Computed values

Q: What does self-consistent phonons (a learned potential corrected by PBEsol, on DFT's structure as the potential relaxed it when warm) give for LiBaI3 (Cmcm, orthorhombic) (temperature: 300)?
A: The vibrational entropy at 300 K (SCPH, PBEsol-corrected ML potential) is 246.5 J/(mol K) and the dynamical stabilization temperature (SCPH, PBEsol-corrected potential) is 0.0 K.